* ThPd2Si2 (I4/mmm): r2SCAN one-dimensional rms displacement of Th atoms at 298 K 0.070 Å, one-dimensional rms displacement of Pd atoms at 298 K 0.086 Å, one-dimensional rms displacement of Si atoms at 298 K 0.077 Å
* Sr3Cu2Si2 (C2/m): r2SCAN bulk modulus K 43 GPa
* VMoNi2 (P4/mmm): r2SCAN EFG tensor eigenvalue Vzz for V 1.91 ×10²¹ V/m², V quadrupolar asymmetry parameter ηQ 0.00, modulus of the vanadium nuclear quadrupole coupling e²Qq/h 2.41 MHz, frequency of the uppermost V NQR line 0.516 MHz, EFG tensor eigenvalue Vzz for Mo -0.97 ×10²¹ V/m², Mo quadrupolar asymmetry parameter ηQ 0.00
* Ag2HgRuF8 (P2/m): r2SCAN shifted to the HSE06 gap calculated onset–gap separation (E_onset − E_gap) 0.06 eV, direct-transition absorption onset at α = 10 × 10⁴ cm⁻¹ 3.03 eV, direct optical absorption coefficient α at λ = 589 nm 0.00 per μm, ideal solar cell efficiency for a 0.5 μm thick absorber with direct absorption only 7.6 %
* olivine-type calcium orthogermanate, Ca interstitial migration, ion charge: 2, path: the easiest: r2SCAN on a learned potential's paths barrier height for migration 0.47 eV
* Ba2SiTe4 (P2_1/m): r2SCAN+rVV10 EFG tensor eigenvalue Vzz for Si -0.78 ×10²¹ V/m², Si quadrupolar asymmetry parameter ηQ 0.85
* LaBi3Te6 (P21/m): phonons at Γ and the response to a field (r2SCAN+rVV10) static permittivity entered in the AMSET transport calculation 35.5, ħω_po 13 meV
* BaCuCrTe3 (P2_1/m), neutral Te self-interstitial, 24-atom cell: PBEsol+DMFT highest long-lived on-site d-electron moment in the paramagnetic (PM) phase 3.454 μ_B, maximum equal-time d-shell moment 3.646 μ_B
* InAl3Te4 (P6_3mc): r2SCAN and r2SCAN+rVV10 (remark: signs depend on the cell's orientation) electro-optic tensor element r33 -1.79 pm/V, electro-optic tensor element r13 -0.12 pm/V, electro-optic tensor element r51 0.04 pm/V
* MnCu3In4 (I4/mmm): PBEsol volume 16.4 Å³ per atom
* Ba2Ag2TeSe2 (C2/m): r2SCAN+rVV10 Pugh ratio (K/G) 2.42, P-wave velocity VP 3.27 km s⁻¹, transverse sound velocity 1.69 km s⁻¹, vm 1.89 km s⁻¹, Debye temperature (ΘD) 178 K, minimum lattice thermal conductivity 0.37 W/(m K)
* Ni2RhSb (P4/mmm): r2SCAN (remark: metallic, and in good metals electrons carry most of the heat) Pugh ratio (K/G) 2.37, P-wave velocity VP 5.46 km s⁻¹, transverse sound velocity 2.83 km s⁻¹, vm 3.17 km s⁻¹, Debye temperature (ΘD) 397 K, minimum lattice thermal conductivity 1.1 W/(m K)
* alpha-quartz GeO2 (P3121), Si on Ge's site next to interstitial H: r2SCAN (remark: the host may rearrange around Si_Ge–H_i(-1); the host may rearrange around H_i(-1)) complex binding energy for Si_Ge^0 + H_i^-1 → (Si_Ge–H_i)^-1 (energy cost of separating the pair) -0.01 eV
* ScTa4C5 (R-3m), (10-11) surface, ending in C over Ta, C, Sc and Ta and, on the other side, ending in C over Ta, C, C, Ta and Ta: r2SCAN mean surface excess energy per unit area 3.38 J/m², mean tensile surface stress τ (in-plane average) 0.5 N/m
* Ge2ON2 (Cmc2_1), O self-interstitial, in equilibrium with the phases into which the crystal would decompose: r2SCAN with HSE06 band edges (remark: further charges may be stable) ΔHf (EF = E_VBM + Eg/2) 3.82 eV
* holmium arsenide (HoAs) (Fm-3m), holes: HSE06 S (600 K, doping 1e+18 cm⁻³) -10 μV K⁻¹, S (600 K, doping 1e+19 cm⁻³) -10 μV K⁻¹, S (600 K, doping 1e+20 cm⁻³) -8 μV K⁻¹, S (600 K, doping 1e+21 cm⁻³) 25 μV K⁻¹